Computed values

DFT-r2SCAN predicts that triclinic sodium orthotitanate (Na4TiO4) in P-1 has an electron DOS effective mass of 0.63 mₑ, an electron effective density of states (Nc) at room temperature of 1.2e+19 cm^-3, a CB1–CB2 separation of 0.98 eV, a hole effective mass of 21 mₑ, a valence-band density-of-states effective mass of 21 mₑ and an effective valence band density of states (300 K) of 2.5e+21 cm^-3. r²SCAN+rVV10 gives 2H-tantalum diselenide an electron DOS effective mass of 4.6 mₑ, an electron effective density of states (Nc) at room temperature of 2.5e+20 cm^-3, an energy of the next same-spin conduction band above the lowest conduction band of 0.00 eV, a hole effective mass of 1.4 mₑ, a valence-band density-of-states effective mass of 4.7 mₑ and an effective valence band density of states (300 K) of 2.5e+20 cm^-3. r²SCAN+U gives triclinic Cs3Rb2VF9 in P-1 an electron DOS effective mass of 24 mₑ, an electron effective density of states (Nc) at room temperature of 2.9e+21 cm^-3, an energy of the next same-spin conduction band above the lowest conduction band of 0.00 eV, an energy of the opposite-spin conduction band minimum above the CBM of 0.71 eV, a valence-band density-of-states effective mass of 17 mₑ and an effective valence band density of states (300 K) of 1.7e+21 cm^-3. DFT-r2SCAN predicts that Ba2ErPuO6 in C2/m has an electron DOS effective mass of 33 mₑ, an electron effective density of states (Nc) at room temperature of 4.8e+21 cm^-3, an energy of the next same-spin conduction band above the lowest conduction band of 0.39 eV, a hole effective mass of 8.2 mₑ, a valence-band density-of-states effective mass of 9.2 mₑ and an effective valence band density of states (300 K) of 7e+20 cm^-3. r²SCAN+rVV10 predicts that triclinic C34H31NO2 in P1 has an electron DOS effective mass of 6.8 mₑ, an electron effective density of states (Nc) at room temperature of 4.5e+20 cm^-3, a CB1–CB2 separation of 0.16 eV, a hole effective mass of 11 mₑ, a valence-band density-of-states effective mass of 9.6 mₑ and an effective valence band density of states (300 K) of 7.5e+20 cm^-3.